Compound & Space group & Theory & Result \\
\hline
Y$_{2}$Ir$_{2}$Ga & Immm, no. 71 & HSE06 & conventional cell volume (10 atoms) 200.6 Å³ \\
AuCu$_{2}$Li & I$\bar{4}$m2, no. 119 & r2SCAN & conventional cell volume (8 atoms) 105.1 Å³ \\
NbGe & P2$_{1}$3, no. 198 & PET-OMat-S (machine-learned potential) & conventional cell volume (8 atoms) 138.1 Å³ \\
MnCu & P4/mmm, no. 123 & PBEsol & conventional cell volume (Z = 1) 23.47 Å³; volume per atom 11.74 Å³ \\
Y3Si2C2 & I4/mmm & PBEsol & conventional cell volume 243.1 Å³; number of atoms in the cell 14; volume per atom 17.36 Å³ \\
ZrTiC & P$\bar{6}$2m, no. 189 & SCAN+rVV10 & conventional cell volume 119.1 Å³; number of formula units Z 3 \\
LiNbN$_{2}$ & Pc, no. 7 & r²SCAN+rVV10 & conventional cell volume (Z = 2) 89.44 Å³ \\
Ti4CO & P2/m & r2SCAN & conventional cell volume (Z = 1) 75.47 Å³ \\
KNi$_{3}$Bi$_{4}$As & P6/mmm, no. 191 & r2SCAN & conventional cell volume (9 atoms) 228.8 Å³; volume per atom 25.42 Å³ \\
SrYAgSe$_{3}$ & Cmcm, no. 63 & PET-OMAD-S (machine-learned potential) & conventional cell volume 590.2 Å³; number of atoms in the cell 24 \\
Mg$_{2}$IrTcO$_{6}$ & P1, no. 1 & r2SCAN & conventional cell volume 105.2 Å³; number of atoms in the cell 10; volume per atom 10.52 Å³ \\
CsY2TlSe4 & P-6m2 & HSE06 & conventional cell volume (8 atoms) 246.0 Å³ \\
Ti$_{2}$PdAl & Cmmm, no. 65 & r2SCAN & conventional cell volume (Z = 2) 126.6 Å³ \\
YScIrNi & F-43m & MACE-MPA-0 (machine-learned potential) & conventional cell volume 293.1 Å³; number of formula units Z 4 \\
TlGaAl$_{3}$As$_{5}$ & Imm2, no. 44 & GFN1-xTB (tight binding) & conventional cell volume 489.1 Å³; number of atoms in the cell 20; volume per atom 24.45 Å³ \\
NiAs-type chromium monoantimonide & P6$_{3}$/mmc, no. 194 & PET-OMat-S (machine-learned potential) & conventional cell volume 82.05 Å³; number of formula units Z 2 \\
CuAg$_{3}$In$_{3}$Sn & Pmm2, no. 25 & PET-OMat-S (machine-learned potential) & conventional cell volume (Z = 1) 168.9 Å³; volume per atom 21.12 Å³ \\
ScBrI$_{2}$ & C2/m, no. 12 & rVV10 & conventional cell volume (16 atoms) 561.8 Å³ \\
YZrAu & P2$_{1}$/m, no. 11 & r2SCAN & conventional cell volume 143.8 Å³; number of atoms in the cell 6; volume per atom 23.97 Å³ \\
Sn$_{2}$SbTeSe$_{3}$ & C2, no. 5 & r2SCAN & conventional cell volume (28 atoms) 840.8 Å³ \\
Sc3GaAl2N6 & Cm & PET-OMAD-S (machine-learned potential) & conventional cell volume (Z = 2) 298.1 Å³ \\
tellurium & Pm$\bar{3}$m, no. 221 & PBEsol & conventional cell volume (1 atom) 31.25 Å³; volume per atom 31.25 Å³ \\
La$_{4}$In$_{2}$O & I4/mmm, no. 139 & PBEsol & conventional cell volume 402.3 Å³; number of formula units Z 2 \\
MgCdZn$_{2}$Te$_{4}$ & Pmm2, no. 25 & PBE & conventional cell volume 258.8 Å³; number of atoms in the cell 8 \\
In$_{2}$GaAlS$_{6}$ & P$\bar{6}$m2, no. 187 & SevenNet-l3i5 (machine-learned potential) & conventional cell volume 215.2 Å³; number of atoms in the cell 10 \\
Hf$_{2}$N$_{2}$O & I4/mmm, no. 139 & SevenNet-l3i5 (machine-learned potential) & conventional cell volume 174.4 Å³; number of atoms in the cell 10 \\
γ-MoC & P-6m2 & PET-OMat-S (machine-learned potential) & conventional cell volume 20.79 Å³; number of atoms in the cell 2; volume per atom 10.40 Å³ \\
delafossite copper(I) gallium oxide & - & PBE+D3 & conventional cell volume (hexagonal axes) 133.2 Å³; number of atoms in the cell 12; volume per atom 11.10 Å³ \\
Mn3N & Pmma & r2SCAN & conventional cell volume 194.9 Å³; number of formula units Z 4; volume per atom 12.18 Å³ \\
Ni$_{6}$Zn$_{2}$Ge & P$\bar{6}$2m, no. 189 & r2SCAN & conventional cell volume 102.2 Å³; number of formula units Z 1 \\
La$_{3}$AuGa$_{2}$ & P4/mmm, no. 123 & PET-OMat-S (machine-learned potential) & conventional cell volume (Z = 1) 161.6 Å³; volume per atom 26.93 Å³ \\
indium trifluoride & R$\bar{3}$c, no. 167 & r2SCAN & conventional cell volume (hexagonal axes, 24 atoms) 354.5 Å³; volume per atom 14.77 Å³ \\